First-principles data

Formula  Symmetry  Functional  Result
tetragonal V₁₄Al  P4₂/mnm  r2SCAN  unit cell volume 411.3 Å³; number of formula units Z 2
hexagonal zinc sulfide  -  PBEsol  volume of the unit cell (Z = 2) 76.68 Å³